{"formula": "Li1 Si2 Y2", "sg": "P4/mbm", "xc": "DFT-r2SCAN", "density [g/cm³]": 3.71, "energy above competing phases [meV/atom]": 53, "cohesive energy [eV/atom]": 4.54, "states at Fermi level [per eV per atom]": 0.53}
{"formula": "ordered Cs₀.₇₅Rb₀.₂₅H", "sg": "I4/mmm", "xc": "r²SCAN+rVV10 shifted to the HSE06 gap", "onset of direct absorption at 1 per μm [eV]": 3.23, "calculated onset above band gap [eV]": 0.08, "onset of direct absorption at 10 per μm [eV]": 3.88, "direct absorption at 589 nm [per μm]": 0.00, "efficiency of an ideal solar cell 0.5 μm thick by direct absorption [%]": 2.7}
{"formula": "Ga1 Ru1 Sc1", "sg": "P6̄2m", "xc": "PET-OMat-S (machine-learned potential)", "formation energy [eV/atom]": -0.59}
{"formula": "C16H11NO2", "sg": "P-1", "xc": "r²SCAN+rVV10", "bulk modulus [GPa]": 18}
{"formula": "cubic spinel ZnAl₂S₄(110)/monoclinic MgWO₄(110) heterointerface", "xc": "r²SCAN+rVV10 with HSE06 band edges", "valence offset (film less substrate) [eV]": 2.67, "conduction offset (film less substrate) [eV]": 1.27}
{"formula": "Bi2 Ni1 O8 Ru1", "sg": "Cmmm", "xc": "r²SCAN+U shifted to the HSE06 gap", "refractive index at 589 nm (along a)": 2.44, "refractive index at 589 nm (along b)": 2.18, "refractive index at 589 nm (along c)": 3.53}
{"formula": "Nd1 Rh1 Si3", "sg": "I4mm", "xc": "DFT-r2SCAN", "field gradient Vzz (Rh) [×10²¹ V/m²]": -3.36, "field gradient's asymmetry (Rh)": 0.00}
{"formula": "Nb2ZnAl3", "sg": "P63/mmc", "xc": "DFT-r2SCAN", "field gradient Vzz (Nb) [×10²¹ V/m²]": -4.49, "field gradient's asymmetry (Nb)": 0.00, "quadrupole coupling size (Nb) [MHz]": 34.7, "highest NQR line (Nb) [MHz]": 5.79, "field gradient Vzz (Zn) [×10²¹ V/m²]": 2.13, "field gradient's asymmetry (Zn)": 0.00}
{"formula": "C3 Ge3 Sc4 Zr2", "sg": "C2/c", "xc": "DFT-r2SCAN", "states at the Fermi level [per eV per atom]": 0.36}
{"formula": "Cr1 Mo1 P2", "sg": "Imm2", "xc": "DFT-r2SCAN", "mean Bader basin volume (Mo) [Å³]": 13.8, "mean Bader basin volume (Cr) [Å³]": 9.8, "mean Bader basin volume (P) [Å³]": 15.8}
{"formula": "glassy Si₀.₆₆Ca₀.₂₁Y₀.₁₃O₁.₀₇N₀.₄₃₇", "xc": "r²SCAN+rVV10", "remark": "a learned potential made the glass; this method failed its lab check; its conductivities tend to be low", "Allen-Feldman thermal conductivity (100 K) [W/(m K)]": 0.435, "Allen-Feldman thermal conductivity (150 K) [W/(m K)]": 0.608, "Allen-Feldman thermal conductivity (200 K) [W/(m K)]": 0.728, "Allen-Feldman thermal conductivity (250 K) [W/(m K)]": 0.814, "Allen-Feldman thermal conductivity (400 K) [W/(m K)]": 0.962, "Allen-Feldman thermal conductivity (500 K) [W/(m K)]": 1.01}
{"formula": "wolframite-type MgWO₄", "sg": "P2/c", "xc": "DFT-r2SCAN", "depth of absorption at 30.4 nm by TDDFT [nm]": 18.1, "depth of absorption at 58.4 nm by TDDFT [nm]": 7.7, "reflectance at 30.4 nm by TDDFT [%]": 0.70, "reflectance at 58.4 nm by TDDFT [%]": 10.32}
{"formula": "Ge1 Nb2 Ru5", "sg": "Pbam", "xc": "DFT-r2SCAN", "plasma frequency [eV]": 3.42, "rms Fermi velocity [×10⁵ m/s]": 3.14, "resistivity times mean free path [×10⁻¹⁶ Ω m²]": 14.4, "lowest plasma frequency [eV]": 2.65, "highest plasma frequency [eV]": 4.01, "resistivity times mean free path along best axis [×10⁻¹⁶ Ω m²]": 9.68}
{"formula": "magnetite (Fe₃O₄)", "xc": "HSEsol", "calculated band gap [eV]": 0.61}
{"formula": "brannerite CdV₂O₆", "xc": "DFT-r2SCAN", "work of adhesion to Ag(001) by r2SCAN [J/m²]": 0.51, "energy of the interface with Ag(001) by r2SCAN [J/m²]": 0.98, "wetting ratio with Ag(001) by r2SCAN": 0.26}
{"formula": "F6 In1 Ta1", "sg": "Fm3̄m", "xc": "DFT-r2SCAN", "remark": "has imaginary modes", "static dielectric constant": 9.1}
{"formula": "Ca4 Sc1 Se5", "sg": "I4/mmm", "xc": "r²SCAN+rVV10", "unscreened plasma energy of free electrons [eV]": 2.18, "least unscreened plasma energy over polarisations [eV]": 0.76, "lowest plasmon [eV]": 1.07, "interband onset [eV]": 1.13, "width of clear window above plasmon [eV]": 0.07, "sunlight absorbed by an opaque piece [%]": 78}
{"formula": "Au1 Hf1 Zn3", "sg": "Pnma", "xc": "DFT-r2SCAN", "width of hyperbolic range [eV]": 0.00, "mean interband ε2 from 800 to 2500 nm": 44}
{"formula": "Fe7 O12 Zn2", "sg": "I4₁/amd", "xc": "r²SCAN+U", "bulk over shear modulus": 2.56, "longitudinal sound speed [km/s]": 7.30, "transverse sound speed [km/s]": 3.70, "mean sound speed [km/s]": 4.15, "Debye temperature [K]": 558, "minimum lattice thermal conductivity [W/(m K)]": 1.7}
{"formula": "In1 Lu1 Pd4", "sg": "F4̄3m", "xc": "DFT-HSE06", "formation energy [eV/atom]": -0.77}
{"formula": "silinaite (NaLiSi₂O₅·2H₂O)", "xc": "DFT-r2SCAN", "distance to the next valence band [eV]": 0.03}
{"formula": "Cd7ZnTe8", "sg": "F-43m", "xc": "r²SCAN+rVV10", "specific heat at 300 K [J/(g K)]": 0.208}
{"formula": "La2 O4", "sg": "Immm", "case": "at 300 K", "xc": "DFT-r2SCAN", "median speed (heat carriers along the best direction) [km/s]": 2.1, "median lifetime (heat carriers along the best direction) [ps]": 7.2}
{"formula": "As1 Fe1 Nb1", "sg": "Pnma", "xc": "DFT-r2SCAN", "states at the Fermi level [per eV per atom]": 0.55}